1. lithium pyrophosphate [P-1]: r2SCAN meta-GGA highest phonon frequency 1255 cm-1, highest longitudinal phonon frequency at gamma 1255 cm-1, mean phonon frequency 505 cm-1, Debye temperature of the mean phonon frequency 969 K, widest phonon gap 164 cm-1, zero point energy 93.9 meV/atom
2. Ag2CdSiTe2Se2 [Fmm2]: r2SCAN+rVV10 highest phonon frequency 390 cm-1, highest longitudinal phonon frequency at gamma 390 cm-1, mean phonon frequency 136 cm-1, Debye temperature of the mean phonon frequency 261 K, widest phonon gap 149 cm-1, zero point energy 25.3 meV/atom
3. YNi4Si [Cmmm]: r2SCAN meta-GGA highest phonon frequency 402 cm-1, mean phonon frequency 204 cm-1, Debye temperature of the mean phonon frequency 392 K, widest phonon gap 52 cm-1, zero point energy 38.0 meV/atom, isochoric specific heat at 298 K 0.389 J/(g K)
4. AuAsSe [Pca21]: r2SCAN+rVV10 highest phonon frequency 263 cm-1, highest longitudinal phonon frequency at gamma 261 cm-1, mean phonon frequency 146 cm-1, Debye temperature of the mean phonon frequency 281 K, widest phonon gap 33 cm-1, zero point energy 27.2 meV/atom
5. ScLiSiO4 [Pnma]: r2SCAN meta-GGA highest phonon frequency 1085 cm-1, highest longitudinal phonon frequency at gamma 1085 cm-1, mean phonon frequency 448 cm-1, Debye temperature of the mean phonon frequency 859 K, widest phonon gap 141 cm-1, zero point energy 83.2 meV/atom
6. lithium manganese hydroxysulfate [P21/c]: r2SCAN+U highest phonon frequency 3593 cm-1, highest longitudinal phonon frequency at gamma 3593 cm-1, mean phonon frequency 600 cm-1, Debye temperature of the mean phonon frequency 1151 K, widest phonon gap 2359 cm-1, zero point energy 111.6 meV/atom
7. NbTl3Se4 [I-43m]: r2SCAN+rVV10 highest phonon frequency 322 cm-1, highest longitudinal phonon frequency at gamma 322 cm-1, mean phonon frequency 102 cm-1, Debye temperature of the mean phonon frequency 196 K, widest phonon gap 132 cm-1, zero point energy 19.0 meV/atom
8. GaRuMoLi [F-43m]: r2SCAN meta-GGA highest phonon frequency 454 cm-1, mean phonon frequency 249 cm-1, Debye temperature of the mean phonon frequency 477 K, widest phonon gap 162 cm-1, zero point energy 46.2 meV/atom, isochoric specific heat at 298 K 0.318 J/(g K)
9. Ga5Sc3O12 [Ia-3d]: r2SCAN meta-GGA highest phonon frequency 795 cm-1, mean phonon frequency 376 cm-1, Debye temperature of the mean phonon frequency 721 K, widest phonon gap 32 cm-1, zero point energy 69.9 meV/atom, isochoric specific heat at 298 K 0.553 J/(g K)
10. gold(I) fluoride [P21/m]: r2SCAN+rVV10 (remark: may be too low, without LO-TO splitting) highest phonon frequency 428 cm-1
11. K2P3 [Fmmm]: r2SCAN+rVV10 highest phonon frequency 519 cm-1, mean phonon frequency 194 cm-1, Debye temperature of the mean phonon frequency 372 K, widest phonon gap 143 cm-1, zero point energy 36.1 meV/atom, isochoric specific heat at 298 K 0.660 J/(g K)
12. CoLa4LiO8 [Cmmm]: r2SCAN+U highest phonon frequency 731 cm-1, mean phonon frequency 294 cm-1, Debye temperature of the mean phonon frequency 563 K, widest phonon gap 0 cm-1, zero point energy 54.6 meV/atom, isochoric specific heat at 298 K 0.384 J/(g K)
13. eta2-AlCu: r2SCAN meta-GGA highest phonon frequency 401 cm-1, mean phonon frequency 213 cm-1, Debye temperature of the mean phonon frequency 409 K, widest phonon gap 32 cm-1, zero point energy 39.6 meV/atom, isochoric specific heat at 298 K 0.500 J/(g K)
14. PtLi8O6 [R-3]: r2SCAN meta-GGA highest phonon frequency 770 cm-1, highest longitudinal phonon frequency at gamma 770 cm-1, mean phonon frequency 421 cm-1, Debye temperature of the mean phonon frequency 807 K, widest phonon gap 0 cm-1, zero point energy 78.3 meV/atom
15. potassium trifluoroberyllate [P212121]: r2SCAN meta-GGA highest phonon frequency 1029 cm-1, highest longitudinal phonon frequency at gamma 1029 cm-1, mean phonon frequency 346 cm-1, Debye temperature of the mean phonon frequency 665 K, widest phonon gap 62 cm-1, zero point energy 64.4 meV/atom
16. KBPO4F [Cc]: r2SCAN meta-GGA highest phonon frequency 1300 cm-1, highest longitudinal phonon frequency at gamma 1300 cm-1, mean phonon frequency 530 cm-1, Debye temperature of the mean phonon frequency 1016 K, widest phonon gap 144 cm-1, zero point energy 98.5 meV/atom